{"compound": "cubic Bi12SiO20(110) on tetragonal AlGaAs2(112) [zincblende (110)]", "method": "r2SCAN+rVV10 with HSE06 band edges", "valence offset (film less substrate) [eV]": -2.03}
{"compound": "CsK2InCl4", "space_group": "P2/m", "method": "r2SCAN+rVV10", "computed band gap [eV]": 3.64}
{"compound": "Mg2HgO3", "space_group": "P3m1", "method": "r2SCAN+rVV10", "density [g/cm³]": 6.39, "energy above competing phases [meV/atom]": 168, "cohesive energy [eV/atom]": 4.15}
{"compound": "WFe2Pt", "space_group": "P4/mmm", "method": "DFT (r2SCAN)", "unscreened plasma energy of free electrons [eV]": 4.16, "least unscreened plasma energy over polarisations [eV]": 4.05, "lowest plasmon [eV]": 15.13, "plasmonic quality −ε1/ε2 at 633 nm": 0.16, "sunlight absorbed by an opaque piece [%]": 35, "daylight through a 10 nm film [%]": 16}
{"compound": "YCd2SbO6", "space_group": "R3", "system": "+0.75% shear strain between [0001] and [11-20]", "method": "DFT (r2SCAN)", "lowest optical phonon at the zone centre (negative if imaginary) [cm⁻¹]": 89.38}
{"compound": "Zr3NbSb", "space_group": "C2/m", "method": "DFT (r2SCAN)", "states at Fermi level with spin-orbit coupling [per eV per atom]": 0.97}
{"compound": "Cd3Hg2SeTe4", "space_group": "R3m", "system": "-2.4% biaxial strain in the (10-10) plane, other dimensions held", "method": "SevenNet-0 (machine-learned potential)", "lowest optical phonon at the zone centre (negative if imaginary) [cm⁻¹]": 14.51}
{"compound": "K2Al2Sb2O7", "space_group": "P-3m1", "method": "hybrid DFT (HSE06)", "computed band gap [eV]": 4.59}
{"compound": "polar orthorhombic HfO2", "space_group": "Pca21", "system": "pair made of substitutional tantalum on the hafnium site and substitutional yttrium on the hafnium site", "method": "DFT (r2SCAN)", "binding energy (positive if they attract) (Ta_Hf(+1) + Y_Hf(0) → Ta_Hf–Y_Hf(+1)) [eV]": 0.13, "binding energy (positive if they attract) (Ta_Hf(+1) + Y_Hf(-1) → Ta_Hf–Y_Hf(0)) [eV]": 0.27, "binding energy (positive if they attract) (Ta_Hf(0) + Y_Hf(-1) → Ta_Hf–Y_Hf(-1)) [eV]": 0.13}
{"compound": "Sr4Sb3", "space_group": "I-43d", "method": "r2SCAN+rVV10", "volume [Å³ per atom]": 35.1}
{"compound": "La2NiGe2", "space_group": "C2/m", "method": "DFT (r2SCAN)", "volume [Å³ per atom]": 23.0}
{"compound": "CsSb2F7", "space_group": "C2/c", "method": "DFT (r2SCAN)", "mean phonon frequency (Cs) [cm-1]": 58, "mean phonon frequency (Sb) [cm-1]": 155, "mean phonon frequency (F) [cm-1]": 263}
{"compound": "Ta2MnCo3", "space_group": "R-3m", "system": "(12-32) surface", "method": "DFT (r2SCAN)", "surface energy [J/m²]": 2.84}
{"compound": "Yb(CH3ON)2(HCO2)3", "space_group": "C2", "method": "r2SCAN shifted to the HSE06 gap", "refractive index at long wavelengths": 1.55, "electronic permittivity": 2.41, "refractive index at 589 nm": 1.57, "birefringence at long wavelengths": 0.031, "birefringence at 589 nm": 0.030, "Abbe number": 63}
{"compound": "MgLa2N2", "space_group": "I4/mmm", "system": "(110) surface plane, 10.6 Å film", "method": "DFT (r2SCAN)", "mean distance to the nearest neighbour [Å]": 2.309, "distance between the film's outermost nuclei [Å]": 7.817, "shortest distance between two atoms [Å]": 2.211}
{"compound": "ordered AgTe0.5S1.5", "space_group": "Cc", "method": "DFT (r2SCAN)", "refractive indices for light polarised (at θ = 9° from z and φ = 180° from x)": 2.679, "refractive indices for light polarised (at θ = 81° from z and φ = 0° from x)": 2.852, "refractive indices for light polarised (along b)": 2.881}
{"compound": "RbNa2SbS4", "space_group": "I-42m", "method": "r2SCAN+rVV10", "energy above hull [meV/atom]": 0.0, "cohesive energy [eV/atom]": 3.27, "density [g/cm³]": 2.85, "formation energy with spin-orbit coupling [eV/atom]": -0.998}
{"compound": "NaFeI4", "space_group": "I-4", "method": "r2SCAN+U+rVV10", "sizes of spin moments (with spin-orbit coupling, Fe) [μB]": 3.82}
{"compound": "LaPd2Al2", "space_group": "P4/nmm", "method": "DFT (r2SCAN)", "phonon energy below which half of the resistivity at 77 K lies [meV]": 7.9}
{"compound": "SrBSe3", "space_group": "P21/c", "method": "r2SCAN+rVV10", "electron mass (along b) [m_e]": 0.29, "electron mass (at 7° from a) [m_e]": 2.3, "electron mass (at 7° from the normal to the ab plane) [m_e]": 7.2}
{"compound": "YIrZn", "space_group": "Cmcm", "method": "DFT (r2SCAN)", "computed band gap [eV]": 0.00}
{"compound": "kermesite (Sb2OS2)", "space_group": "P-1", "system": "2D sheet, 2 layers", "method": "SevenNet-0+D3(BJ) (machine-learned potential)", "remark": "doubtful", "cleavage energy [J/m²]": 0.49}
{"compound": "LaCuAl3", "space_group": "I4mm", "method": "DFT (r2SCAN)", "electron phonon coupling lambda": 0.24, "three lowest branches share of lambda [%]": 31, "superconducting temperature [K]": 0.00, "superconducting temperature anisotropic [K]": 0.00, "Sommerfeld coefficient with phonon enhancement [mJ/(K² mol of formula units)]": 4.1, "states of both spins at Fermi level [per eV per atom]": 0.28}
{"compound": "Sc2RhPt", "space_group": "Fm-3m", "method": "DFT (r2SCAN)", "unscreened plasma energy of free electrons [eV]": 6.54, "lowest plasmon [eV]": 12.08, "plasmonic quality −ε1/ε2 at 633 nm": 0.97, "sunlight absorbed by an opaque piece [%]": 37, "daylight through a 10 nm film [%]": 57, "mean interband ε2 from 800 to 2500 nm": 17}